Calculated properties

Zr2MgGe2 (P4/mbm, tetragonal) | r²SCAN | imaginary part of the interband dielectric function at 3 eV 16 | imaginary part of the interband dielectric function at 5 eV 12
ThSrI6 (R-3, rhombohedral) | PBEsol+SOC | computed band gap Eg 2.7 eV